First-principles data

Crystal	Space group	Case	Method	Electronic specific-heat coefficient γ [mJ/(mol K²)]
Nb₂Ta	C2/m, #12	-	PBEsol+DMFT	10.293
WCoNi₂Al₄	P4/mmm, #123	-	PBEsol+DMFT	24.640
CoNiCu₆	Cmmm, #65	-	PBEsol+DMFT	36.128
HfCo₂Cu	P4/mmm, #123	-	PBEsol+DMFT	30.528
Ru₄Co	-	(0001) slab, roughly 11 Å in thickness, corresponding to a {111} face of the cubic parent	PBEsol+DMFT	27.260
VTiAs₂	Pmc2₁, #26	-	PBEsol+DMFT	16.844
Co₄Al₃Ge	Pmmm, #47	-	PBEsol+DMFT	31.000
ScNi₂Ge₃	I4/mmm, #139	-	PBEsol+DMFT	8.040
CrCo₈	I4/mmm, #139	-	PBEsol+DMFT	69.435
TaRuFeZn	Imm2	-	PBEsol+DMFT	19.404
Mn₂Fe₃Co₅	P4/mmm, #123	-	PBEsol+DMFT	94.61
TiVO₃	P2₁/m, #11	-	PBEsol+DMFT	12.275
BaSrRuNbO₆	F4̄3m, #216	1/1 superlattice	PBEsol+DMFT	46.21
CaPd₂GeSi	I4mm, #107	-	PBEsol+DMFT	5.740
Co₂AgCu₃	P4/mmm, #123	-	PBEsol+DMFT	112.08
Nb3VSe8	P-6m2	-	PBEsol+DMFT	40.36
VCoPtPd	I4̄m2, #119	(1 0 0) surface, film thickness 5.6 Å	PBEsol+DMFT	42.32
MgNiGa	I4mm	-	PBEsol+DMFT	2.745
Y₂Ru₂GeSi	P4mm, #99	P = 4 GPa	PBEsol+DMFT	9.594
Ti3InO	Cmcm	-	PBEsol+DMFT	9.715
Zr4NiSi	I422	-	PBEsol+DMFT	16.464
LuNi4Sn	F-43m	-	PBEsol+DMFT	13.542
La₃PdNi₂	P4/mmm, #123	-	PBEsol+DMFT	15.024
SrPdAs	P6̄m2, #187	-	PBEsol+DMFT	3.624
ScRhPt₂	P4/mmm, #123	-	PBEsol+DMFT	8.084
MnCo₃Pd	Imm2, #44	-	PBEsol+DMFT	66.35
Ti₃MoCo₄	R3̄m, #166	-	PBEsol+DMFT	44.856
HfVSeTe₃	Pm, #6	-	PBEsol+DMFT	39.492
Nb₂Co	P3̄m1, #164	-3% isotropic strain within the (0001) plane	PBEsol+DMFT	17.955
TiTaSe	P4/nmm, #129	-	PBEsol+DMFT	4.485
TiVGe	P4/nmm, #129	+3.6% shear deformation between [001] and [110]	PBEsol+DMFT	5.670
TaNbB₄	P6/mmm, #191	1/1 superlattice	PBEsol+DMFT	4.806